DFT results

compound	space group	method	remark	result
orthorhombic CaGe3S4	Cmcm, orthorhombic	r²SCAN+SOC	The undoped crystal's own electrons and holes change the coefficient by 10 μV/K or more up to 10¹⁸ per cm³ at 900 K, and the second set's often at heavier doping and lower temperature too. Those values hang on the gap, and on giving electrons and holes the same relaxation time. r2SCAN usually makes a gap too narrow. HSE06 gives these bands a gap of 1.10 eV	undoped Seebeck coefficient at 600 K 114 μV/K; undoped Seebeck coefficient at 900 K 70 μV/K
orthorhombic CsMg3ZnSbAs2	Pmm2, orthorhombic	HSE06	-	heat of formation -0.61 eV atom⁻¹